Calculated properties

HSE06+SOC predicts that electron carriers in monoclinic LaAs2P (Pm, no. 6) has a largest ratio of power factor to scattering time at room temperature of 5.8 ×10¹⁰ W/(m K² s), a largest ratio of power factor to scattering time at 600 K of 11 ×10¹⁰ W/(m K² s) and a largest ratio of power factor to scattering time at 900 K of 22 ×10¹⁰ W/(m K² s).
HSE06+SOC gives electron carriers in rhombohedral In4BiAgS8 (R3m, no. 160) a largest ratio of power factor to scattering time at room temperature of 1.8 ×10¹⁰ W/(m K² s), a largest ratio of power factor to scattering time at 600 K of 4.9 ×10¹⁰ W/(m K² s) and a largest ratio of power factor to scattering time at 900 K of 8.8 ×10¹⁰ W/(m K² s).
r2SCAN+SOC gives hole transport in trigonal Cd2CaP2 (P-3m1, no. 164) a largest ratio of power factor to scattering time at room temperature of 11 ×10¹⁰ W/(m K² s), a largest ratio of power factor to scattering time at 600 K of 30 ×10¹⁰ W/(m K² s) and a largest ratio of power factor to scattering time at 900 K of 52 ×10¹⁰ W/(m K² s).
r2SCAN+SOC predicts that electrons in CaO2 (Immm) has a peak relaxation-time-normalized power factor at room temperature with S at least 100 μV K⁻¹ in absolute value of 17 ×10¹⁰ W/(m K² s).
r2SCAN+SOC predicts that electrons in LuBiO3 (C2/c) has a peak relaxation-time-normalized power factor at room temperature with S at least 100 μV K⁻¹ in absolute value of 3.7 ×10¹⁰ W/(m K² s) and a peak relaxation-time-normalized power factor at 600 K with S at least 100 μV K⁻¹ in absolute value of 15 ×10¹⁰ W/(m K² s).
r2SCAN+SOC predicts that holes in TlHCO2 (Pnna) has a largest ratio of power factor to scattering time at room temperature of 8.9 ×10¹⁰ W/(m K² s), a largest ratio of power factor to scattering time at 600 K of 18 ×10¹⁰ W/(m K² s) and a largest ratio of power factor to scattering time at 900 K of 24 ×10¹⁰ W/(m K² s).
HSE06+SOC gives electron carriers in tetragonal MgCu2SiSe4 (I-42m, no. 121) a largest ratio of power factor to scattering time at room temperature of 2.2 ×10¹⁰ W/(m K² s), a largest ratio of power factor to scattering time at 600 K of 8.6 ×10¹⁰ W/(m K² s) and a largest ratio of power factor to scattering time at 900 K of 20 ×10¹⁰ W/(m K² s).
HSE06+SOC predicts that electron carriers in monoclinic BaAsS3 (P2_1/c, no. 14) has a largest ratio of power factor to scattering time at room temperature of 13 ×10¹⁰ W/(m K² s), a largest ratio of power factor to scattering time at 600 K of 18 ×10¹⁰ W/(m K² s) and a largest ratio of power factor to scattering time at 900 K of 18 ×10¹⁰ W/(m K² s).
HSE06+SOC gives electron carriers in hexagonal ZnKAs (P6_3/mmc, no. 194) a largest ratio of power factor to scattering time at room temperature of 1.5 ×10¹⁰ W/(m K² s), a largest ratio of power factor to scattering time at 600 K of 8.6 ×10¹⁰ W/(m K² s) and a largest ratio of power factor to scattering time at 900 K of 27 ×10¹⁰ W/(m K² s).
r2SCAN+SOC gives holes in Be2Si2As3P (C2) a peak relaxation-time-normalized power factor at room temperature with S at least 100 μV K⁻¹ in absolute value of 9.6 ×10¹⁰ W/(m K² s) and a peak relaxation-time-normalized power factor at 600 K with S at least 100 μV K⁻¹ in absolute value of 37 ×10¹⁰ W/(m K² s).
r2SCAN+SOC predicts that electron carriers in cubic La2BaO4 (Fd-3m, no. 227) has a peak relaxation-time-normalized power factor at room temperature with S at least 100 μV K⁻¹ in absolute value of 2.9 ×10¹⁰ W/(m K² s) and a peak relaxation-time-normalized power factor at 600 K with S at least 100 μV K⁻¹ in absolute value of 18 ×10¹⁰ W/(m K² s).
HSE06+SOC gives hole transport in trigonal ZnCa3Ge5O14 (P321, no. 150) (remark: The holes are so heavy that they may hop rather than move in bands, which the calculation assumes) a largest ratio of power factor to scattering time at room temperature of 15 ×10¹⁰ W/(m K² s), a largest ratio of power factor to scattering time at 600 K of 17 ×10¹⁰ W/(m K² s) and a largest ratio of power factor to scattering time at 900 K of 16 ×10¹⁰ W/(m K² s).
HSE06+SOC gives electron carriers in rhombohedral LaKO2 (R-3m, no. 166) a largest ratio of power factor to scattering time at room temperature of 12 ×10¹⁰ W/(m K² s), a largest ratio of power factor to scattering time at 600 K of 35 ×10¹⁰ W/(m K² s) and a largest ratio of power factor to scattering time at 900 K of 66 ×10¹⁰ W/(m K² s).
HSE06+SOC predicts that holes in ZnC2O4 (P21/c) has a largest ratio of power factor to scattering time at room temperature of 25 ×10¹⁰ W/(m K² s), a largest ratio of power factor to scattering time at 600 K of 47 ×10¹⁰ W/(m K² s) and a largest ratio of power factor to scattering time at 900 K of 61 ×10¹⁰ W/(m K² s).
r2SCAN+SOC gives hole transport in orthorhombic lithium thiogallate a peak relaxation-time-normalized power factor at room temperature with S at least 100 μV K⁻¹ in absolute value of 8.2 ×10¹⁰ W/(m K² s).
r2SCAN+SOC gives electrons in AlVO4 (I-4) a largest ratio of power factor to scattering time at room temperature of 20 ×10¹⁰ W/(m K² s), a largest ratio of power factor to scattering time at 600 K of 23 ×10¹⁰ W/(m K² s) and a largest ratio of power factor to scattering time at 900 K of 21 ×10¹⁰ W/(m K² s).
HSE06+SOC gives electron carriers in orthorhombic zinc orthotitanate (Imma, no. 74) a largest ratio of power factor to scattering time at room temperature of 4.9 ×10¹⁰ W/(m K² s), a largest ratio of power factor to scattering time at 600 K of 15 ×10¹⁰ W/(m K² s) and a largest ratio of power factor to scattering time at 900 K of 26 ×10¹⁰ W/(m K² s).
r2SCAN+SOC gives holes in Sr4N2S (Cmcm) (remark: The undoped crystal's own electrons and holes change the coefficient by 10 μV/K or more up to 10¹⁹ per cm³ at 900 K, and the second set's often at heavier doping and lower temperature too. Those values, of which some even have their sign reversed, hang on the gap, and on giving electrons and holes the same relaxation time. r2SCAN usually makes a gap too narrow. HSE06 gives these bands a gap of 1.32 eV) a largest ratio of power factor to scattering time at room temperature of 6.1 ×10¹⁰ W/(m K² s), a largest ratio of power factor to scattering time at 600 K of 14 ×10¹⁰ W/(m K² s) and a largest ratio of power factor to scattering time at 900 K of 18 ×10¹⁰ W/(m K² s).
r2SCAN+SOC predicts that hole transport in GaCsS2-mC16 has a largest ratio of power factor to scattering time at room temperature of 9.8 ×10¹⁰ W/(m K² s), a largest ratio of power factor to scattering time at 600 K of 20 ×10¹⁰ W/(m K² s) and a largest ratio of power factor to scattering time at 900 K of 27 ×10¹⁰ W/(m K² s).
HSE06+SOC predicts that hole transport in monoclinic Ba2GeTe2Se2 (P2_1/m, no. 11) has a largest ratio of power factor to scattering time at room temperature of 3.1 ×10¹⁰ W/(m K² s), a largest ratio of power factor to scattering time at 600 K of 8.1 ×10¹⁰ W/(m K² s) and a largest ratio of power factor to scattering time at 900 K of 13 ×10¹⁰ W/(m K² s).
r2SCAN+SOC gives holes in MgH4C4O6 (C2/c) (remark: The holes are so heavy that they may hop rather than move in bands, which the calculation assumes) a largest ratio of power factor to scattering time at room temperature of 8.0 ×10¹⁰ W/(m K² s).
HSE06+SOC gives holes in CaTiSiO5 (C2/c) a largest ratio of power factor to scattering time at room temperature of 20 ×10¹⁰ W/(m K² s), a largest ratio of power factor to scattering time at 600 K of 32 ×10¹⁰ W/(m K² s) and a largest ratio of power factor to scattering time at 900 K of 35 ×10¹⁰ W/(m K² s).
r2SCAN+SOC predicts that hole transport in cubic iridium triantimonide (Im-3, no. 204) (remark: The undoped crystal's own electrons and holes change the coefficient by 10 μV/K or more up to 10¹⁸ per cm³ at 600 K and up to 10¹⁸ at 900 K, and the second set's often at heavier doping and lower temperature too. Those values hang on the gap, and on giving electrons and holes the same relaxation time. HSE06 gives these bands a gap of 0.70 eV) has a largest ratio of power factor to scattering time at room temperature of 0.93 ×10¹⁰ W/(m K² s), a largest ratio of power factor to scattering time at 600 K of 2.7 ×10¹⁰ W/(m K² s) and a largest ratio of power factor to scattering time at 900 K of 7.2 ×10¹⁰ W/(m K² s).
HSE06+SOC gives holes in CdV2O6 (C2/m) a largest ratio of power factor to scattering time at room temperature of 27 ×10¹⁰ W/(m K² s), a largest ratio of power factor to scattering time at 600 K of 32 ×10¹⁰ W/(m K² s) and a largest ratio of power factor to scattering time at 900 K of 34 ×10¹⁰ W/(m K² s).